formula & space group & method & result \\
\hline
monoclinic MoSn$_3$S$_4$Se$_4$ & Pm & rev-vdW-DF2 & volume of the conventional unit cell (Z = 1) 289.9 Å³ \\
trigonal Ru$_2$Os$_6$B$_{10}$H & P$\bar{3}$m1 & r2SCAN & volume of the conventional unit cell 179.5 Å³; number of formula units Z 1 \\